Simulation summary

Compound & Space group & Functional & Result \\
\hline
LiCu & Pm-3m, cubic & r²SCAN & volume of the conventional unit cell (Z = 1) 24.72 Å³; volume per atom 12.36 Å³ \\
Lu2CCl2 & R-3m, rhombohedral & optB88-vdW & conventional cell volume (hexagonal axes) 301.5 Å³; number of formula units Z 3 \\
BiSbTe3 & P2/m, monoclinic & rVV10 & unit cell volume (Z = 2) 352.0 Å³ \\
BeZn4SSe4 & R3m & HSE12s & volume of the unit cell (hexagonal axes, Z = 3) 638.6 Å³ \\
La2MnIr4Ga3 & P-4m2, tetragonal & r²SCAN & unit-cell volume (10 atoms) 189.2 Å³ \\
C12H36Cl12O6S6Tc3 & P-1, triclinic & r2SCAN+rVV10 & cell volume V 987.8 Å³; number of formula units Z 1 \\
WPd5Cu4 & P4/mmm & PET-MAD-S 1.6 (machine-learned potential) & volume of the conventional unit cell 136.3 Å³; number of formula units Z 1 \\
ZrNi4Sn & F-43m, cubic & r²SCAN & unit-cell volume (Z = 4) 324.2 Å³ \\
InAlAsSb & Pmm2, orthorhombic & PBE & unit cell volume 117.9 Å³; number of formula units Z 1 \\
NbWC & P3m1, trigonal & PET-OMAD-S (machine-learned potential) & volume of the unit cell (Z = 1) 39.01 Å³ \\
W2CuRh & Pmm2, orthorhombic & PET-OMat-S (machine-learned potential) & volume of the conventional unit cell (Z = 1) 58.21 Å³ \\
NbNi2Al5 & I4/mmm, tetragonal & r2SCAN+rVV10 & unit cell volume 219.5 Å³; number of formula units Z 2 \\
GdFeO3-type YVO3 & - & r2SCAN+U & unit cell volume 225.8 Å³; number of formula units Z 4 \\
TaTiAl2 & I4/mmm, tetragonal & PBEsol & unit-cell volume 128.4 Å³; number of formula units Z 2 \\
MgPb2Se3 & P-3m1, trigonal & LDA & cell volume V (6 atoms) 149.2 Å³; volume per atom 24.88 Å³ \\
Hf2CBi2 & R-3m & r2SCAN+rVV10 & volume of the conventional unit cell (hexagonal axes, Z = 3) 330.5 Å³ \\